GFN1-xTB (tight binding) run on SiGe [Amm2], (100) in-plane biaxial strain of +2.4%, no out-of-plane cell relaxation finished: strain energy = 13.74 meV/atom, average in-plane stress (σxx + σyy)/2 (tensile > 0) = 3.684 GPa
CHGNet 0.3.0 (machine-learned potential) run on Ag [Fm-3m], -0.75% biaxial strain in the (001) plane finished: strain energy = 0.240 meV/atom, average in-plane stress (σxx + σyy)/2 (tensile > 0) = -0.295 GPa
PET-MAD-S 1.6 (machine-learned potential) run on Ba2CuO2Cl [R-3m], uniaxial strain ∥ [0001]: +0.5% finished: strain energy = 0.090 meV/atom, uniaxial stress (tension positive) = 0.228 GPa
PBE+D3(BJ) run on antifluorite Rb2S, (001) in-plane biaxial strain of +1.6%, no out-of-plane cell relaxation finished: strain energy = 2.288 meV/atom, average in-plane stress (σxx + σyy)/2 (tensile > 0) = 0.629 GPa
GFN1-xTB (tight binding) run on rock-salt PbSe [Fm-3m], +2.4% uniaxial strain along [001] finished: strain energy = 12.37 meV/atom, uniaxial stress (tension positive) = 6.071 GPa
DFT-LDA run on antifluorite Rb2Se [Fm-3m], +0.75% biaxial strain in the (001) plane finished: strain energy = 0.444 meV/atom, average in-plane stress (σxx + σyy)/2 (tensile > 0) = 0.236 GPa
DFT-LDA run on cooperite (PtS), uniaxial strain ∥ [001]: -1.5% finished: strain energy = 2.574 meV/atom, uniaxial stress (tension positive) = -2.996 GPa
SevenNet-l3i5 (machine-learned potential) run on SnSi4C5 [R3m], (0001) in-plane biaxial strain of -1% finished: strain energy = 3.666 meV/atom, average in-plane stress (σxx + σyy)/2 (tensile > 0) = -5.111 GPa